## Li2PtP (space group R3m)
r2SCAN results
states at the Fermi level: 0.27 per eV per atom

## TaPd9Al2 (space group P4/mmm)
r2SCAN results
states at the Fermi level: 0.35 per eV per atom

## NbIr7 (space group Fm-3m)
r2SCAN results
states at the Fermi level: 0.77 per eV per atom

## Ca6Cu2Al (space group Immm)
r2SCAN results
states at the Fermi level: 0.69 per eV per atom

## HfZr2Ge2 (space group #127)
r2SCAN results
states at the Fermi level: 0.72 per eV per atom

## Ca2ScZn3 (space group #65)
r2SCAN results
states at the Fermi level: 0.57 per eV per atom

## CaLa5Pt6 (space group #71)
r2SCAN results
states at the Fermi level: 0.53 per eV per atom

## SrCu (space group #194)
r²SCAN+rVV10 results
states at the Fermi level: 0.50 per eV per atom

## Ru2MnSn (space group #225)
r2SCAN results
states at the Fermi level: 0.61 per eV per atom

## Ti4AuC3 (space group #194)
r2SCAN results
states at the Fermi level: 0.42 per eV per atom

## ScHfFe4 (space group #216)
r2SCAN results
states at the Fermi level: 0.35 per eV per atom

## Y4Co3In16 (space group #123)
r2SCAN results
states at the Fermi level: 0.24 per eV per atom